{"formula": "F-43m ZnS(110) on I-42d MgSiAs2(100)", "xc": "r2SCAN+rVV10", "work of separation (WoS) [J m-2]": 0.57, "d_min (film–substrate) [angstrom]": 2.28, "dipole potential step across the interface [eV]": -0.06}